In5NP4 [R3m] by r2SCAN => volume of the conventional unit cell (hexagonal axes) 708.9 Å³, number of formula units Z 3
IrRu3 [P63/mmc] by r2SCAN => volume of the conventional unit cell 109.3 Å³, number of formula units Z 2